formula; space group; theory; density of states at the Fermi level [per eV per atom]
Ru2HfIn; Fm-3m; DFT (r2SCAN); 0.95